- KIn4Cl5 [I-4]: r²SCAN+rVV10 net magnetic moment μ 0.00 μB/atom
- La2FeMoO6 [P21/c]: r²SCAN net magnetic moment μ 0.20 μB/atom
- Br2 Cl2 H2 O1 [Cm, no. 8]: optB86b-vdW net magnetic moment μ 0.00 μB/atom
- La2MgTiO6 [P21/c]: r²SCANh net magnetic moment μ 0.00 μB/atom
- Cu1 Ni1 Y2 [Fm-3m, no. 225]: r²SCAN net magnetic moment μ 0.00 μB/atom
- Na4 Te20 Tl15 [I4, no. 79]: r²SCAN net magnetic moment μ 0.00 μB/atom
- K2Na3LiSb2 [P-4m2]: r²SCAN net magnetic moment μ 0.00 μB/atom
- RbAlF4 [P4/mmm]: r²SCAN net magnetic moment μ 0.00 μB/atom
- ordered Sr0.5Ca0.5NbO3 [Pmn21, no. 31]: r²SCAN net magnetic moment μ 0.00 μB/atom
- Co1 F6 Nb1 [P-1, no. 2]: r²SCAN+U (remark: the magnetic order is undecided) net magnetic moment μ 0.00 μB/atom
- Al2 Ge1 P4 Zn1 [P-42m, no. 111]: r²SCANh net magnetic moment μ 0.00 μB/atom
- Ge6 Hg2 Mg4 Sr3 [I4/mmm, no. 139]: r²SCAN net magnetic moment μ 0.00 μB/atom
- Li1 P1 Sn1 [P63mc, no. 186]: rev-vdW-DF2 net magnetic moment μ 0.00 μB/atom
- Ba1 H4 Pd1 [Immm, no. 71]: r²SCAN+rVV10 net magnetic moment μ 0.00 μB/atom
- Co3 La1 [R-3m, no. 166]: PBE net magnetic moment μ 0.00 μB/atom
- Cs2Cu2SnS4 [Fddd]: r²SCAN net magnetic moment μ 0.00 μB/atom
- LaIrTe [F-43m]: r²SCAN net magnetic moment μ 0.00 μB/atom
- Ag3 Rb1 S2 [P-3m1, no. 164]: r²SCAN+rVV10 net magnetic moment μ 0.00 μB/atom
- NaMn2As2 [I4/mmm]: r²SCAN net magnetic moment μ 0.00 μB/atom
- Ga3 Ta5 [I4/mcm, no. 140]: r²SCAN net magnetic moment μ 0.00 μB/atom
- La1 Mo2 O6 Sr1 [Imm2, no. 44]: r²SCAN net magnetic moment μ 0.00 μB/atom
- Ag1 C2 Mn1 O6 [P-1, no. 2]: r²SCAN+U net magnetic moment μ 0.00 μB/atom
- YTiO2N [P63/mmc]: r²SCAN+rVV10 net magnetic moment μ 0.00 μB/atom
- Ba2Si3O8 [P21/c]: r²SCAN net magnetic moment μ 0.00 μB/atom